Computed values

Formula & Space group & Theory & Remark & Total magnetic moment [μB/formula unit] \\
\hline
Sr$_{23}$CaNi$_{24}$O$_{72}$ & No. 8 & r²SCAN+U & - & 0.00 \\
Rb$_{2}$LiScSb$_{2}$ & No. 49 & r2SCAN & - & 0.00 \\
TaMn$_{2}$Al & No. 225 & LDA & - & 1.92 \\
Ni$_{3}$Zn & No. 221 & WC & - & 1.25 \\
Ba2PtO2 & I4/mmm & r2SCAN & - & 0.00 \\
Pb7PdTi16O40 & Amm2 & r²SCANh & - & 0.00 \\
Sr$_{2}$Co(CO$_{3}$)F$_{5}$ & No. 14 & r²SCAN+U & - & 0.00 \\
Rb$_{2}$HgCd$_{2}$Te$_{4}$ & No. 72 & r²SCAN+rVV10 & - & 0.00 \\
CsInF3 & Fm-3m & r2SCAN & - & 0.00 \\
LaCuF$_{6}$ & No. 166 & mBJ & other calculations of this phase find no net moment & 2.0 \\
La$_{4}$Bi$_{2}$O$_{9}$ & No. 1 & r²SCANh & - & 0.00 \\
ScMnGe$_{2}$Si & No. 65 & PBE & - & 0.00 \\
CrAs$_{2}$ & No. 12 & r2SCAN & - & 0.00 \\
YIrAl & Pnma & PBEsol & - & 0.00 \\
HgAl3BiSb2Te & Pmm2 & r²SCANh & - & 0.00 \\
LiLa$_{3}$Mg$_{2}$Ag$_{3}$As$_{6}$ & No. 157 & PBEsol & - & 0.00 \\
Ti2Fe2CoPtAl2 & P-4m2 & r2SCAN & - & 0.00 \\
NpCuPO & No. 129 & HSE06 & other calculations of this phase find no net moment & 3.01 \\
ScIn3O6 & Pcca & r2SCAN & - & 0.00 \\
MgHfO$_{3}$ & No. 161 & r2SCAN & - & 0.00 \\
K$_{2}$H$_{4}$CoS$_{2}$O$_{10}$ & No. 2 & r2SCAN & another spin order may be lower & 3.00 \\
Pr$_{2}$PdSn$_{6}$ & No. 65 & r2SCAN & 4f moments left out & 0.00 \\
TiTa$_{2}$Co$_{9}$ & No. 164 & r2SCAN & - & 6.5 \\
MnCoZn4 & P4/mmm & HSE06 & another spin order may be lower & 5.82 \\
Mn$_{3}$Zn$_{2}$Al & No. 123 & r2SCAN & another spin order may be lower & 9.32 \\
Mn$_{4}$CuSn$_{2}$Sb$_{2}$ & No. 187 & r2SCAN & - & 0.00 \\
ilmenite-type MnNiO3 & R-3 & HSE06 & - & 1.0 \\
CuAl$_{5}$Te$_{8}$ & No. 111 & HSE06+D3 & - & 0.00 \\
Ba2CuTeO6 & C2/m & revPBE & it relaxed far from the starting structure; in its own antiferromagnetic order & 0.00 \\
BeCN2 & R3m & r2SCAN & - & 0.00 \\
Nb5Mo4Fe & P4/mmm & PBEsol & - & 0.75 \\
Pd$_{6}$Ag$_{5}$Zn & No. 71 & r2SCAN & - & 0.00 \\